First-principles data

crystal; space group; method; remark; result
La₂MnO₄; I4/mmm; DFT-r2SCAN; the magnetic order is undecided; magnetic moment 4.65 μB/formula unit
TlNi₁₅AlSi₇O₃₂; Cm; B3LYP; the magnetic order is undecided; total magnetic moment per formula unit 2.00 μB
ScNiAl₅Si₃; R3m; DFT-r2SCAN; -; total spin moment 0.00 μB per formula unit
MoP₃O₉ (molybdenum tris(metaphosphate)); Cc; r2SCAN+U; -; magnetic moment 3.00 μB/formula unit
Na2LiMgB6C6; P312; DFT-r2SCAN; -; total magnetic moment per formula unit 0.00 μB
Co₂AgCu; R3m; DFT-PBEsol; another spin order may be lower; net moment 3.28 μB per formula unit
Gd2Co2SiGe5; Amm2; DFT-PBEsol; another spin order may be lower; magnetic moment 13.72 μB per formula unit
Ba₂NiF₆; I4/mmm; r2SCAN+rVV10; -; magnetic moment 0.00 μB/formula unit
TaNbMn; Imma; DFT-HSE06; "doubtful: it relaxed to a cell whose proportions differ from the given one's by over 8%; another spin order may be lower"; net magnetic moment 1.91 μB per formula unit
elpasolite Rb₂NaCrF₆; -; r2SCAN+U; the magnetic order is undecided; magnetic moment per formula unit 3.0 μB
V₆CoAl; Pm3̄; DFT-r2SCAN; -; total magnetic moment per formula unit 0.00 μB
Sc₂Fe₂CSn₂; C2/m; DFT-r2SCAN; another spin order may be lower; total spin moment 5.36 μB/formula unit
CrF₂ (chromous fluoride); Pna2₁; r2SCAN+U+rVV10; -; net magnetic moment 4.00 μB per formula unit
Ti4Co7Al6; Im-3m; DFT-PBE; another spin order may be lower; total spin moment 2.34 μB per formula unit
HfZnAsN; P4/nmm; DFT-r2SCAN; -; total magnetic moment 0.00 μB per formula unit
MgAl₁₀O₁₆; Cm; DFT-r2SCAN; -; net magnetic moment per formula unit 0.00 μB
BaSrCu₄Te₄; P2₁/m; DFT-r2SCAN; -; total magnetic moment per formula unit 0.00 μB
ZnSiP₂ (zinc silicon diphosphide); P4̄m2; LAK; -; net moment 0.00 μB/formula unit
Zr₂SeS₂; Immm; DFT-r2SCAN; -; net moment 0.00 μB per formula unit
Fe₄NbO₈; Cc; r2SCAN+U; the magnetic order is undecided; total magnetic moment per formula unit 1.00 μB
TiVW₄; P4/mmm; DFT-r2SCAN; -; magnetic moment 0.00 μB per formula unit
Ba2Ca6Rh; Fm-3m; r2SCAN+rVV10; the magnetic order is undecided; net moment 0.00 μB per formula unit
La₄ZrZn₅; P4/mmm; DFT-r2SCAN; -; total spin moment per formula unit 0.00 μB
SrAg2; Imma; DFT-PBE; -; magnetic moment per formula unit 0.00 μB